Computed values

Q: What does DFT-r2SCAN give for FeNiP4 (P2_1)?
A: The volume of the conventional unit cell is 158.3 Å³ and the number of formula units Z is 2.

Task: estimate the PET-OMat-S+D3(BJ) (machine-learned potential) result for ScCuTe2 (P3m1).
Answer: volume of the conventional unit cell 100.2 Å³ and number of atoms in the cell 4

Q: What does DFT-PBEsol give for Sr2SeTe (R-3m)?
A: The volume of the conventional unit cell (hexagonal axes) is 393.3 Å³ and the number of formula units Z is 3.

Task: estimate the DFT-r2SCAN result for Zn2Ti3O8 (P2_1).
Answer: volume of the conventional unit cell (26 atoms) 386.1 Å³ and volume per atom 14.85 Å³

Task: estimate the AM05 result for AuMg4 (I4/mmm).
Answer: volume of the conventional unit cell (10 atoms) 199.0 Å³

Task: estimate the rev-vdW-DF2 result for ZrMo3Se2Te6 (P3m1).
Answer: volume of the conventional unit cell 304.3 Å³ and number of formula units Z 1

Q: What does DFT-PBEsol give for SrLuCuS2Se (Cmcm)?
A: The volume of the conventional unit cell is 519.0 Å³, the number of formula units Z is 4 and the volume per atom is 21.63 Å³.

Task: estimate the DFT-PBEsol result for Sn2Sb2SeTe4 (Cm).
Answer: volume of the conventional unit cell 566.2 Å³, number of atoms in the cell 18 and volume per atom 31.46 Å³

Task: estimate the PBE+D3(BJ) result for Cs (Im-3m).
Answer: volume of the conventional unit cell 219.9 Å³, number of atoms in the cell 2 and volume per atom 110.0 Å³

Q: What does DFT-PBEsol give for ZrSi5C3Ge3 (P3m1)?
A: The volume of the conventional unit cell is 176.1 Å³ and the number of atoms in the cell is 12.

Q: What does DFT-PBEsol give for La2Pt2Pd4B (I4/mmm)?
A: The volume of the conventional unit cell is 305.3 Å³ and the number of formula units Z is 2.

Task: estimate the DFT-r2SCAN result for NbIrSi (F-43m).
Answer: volume of the conventional unit cell (Z = 4) 207.5 Å³

Task: estimate the r²SCAN+U result for LiCu2O2 (Pnma).
Answer: volume of the conventional unit cell 200.4 Å³ and number of atoms in the cell 20

Task: estimate the PET-OMat-S (machine-learned potential) result for HfTiO4 (Pc).
Answer: volume of the conventional unit cell 132.3 Å³ and number of atoms in the cell 12

Task: estimate the DFT-r2SCAN result for Cs2CaRuH6 (P-3m1).
Answer: volume of the conventional unit cell 206.6 Å³ and number of formula units Z 1

Task: estimate the DFT (LDA) result for PtNi5 (P-6m2).
Answer: volume of the conventional unit cell 67.10 Å³ and number of formula units Z 1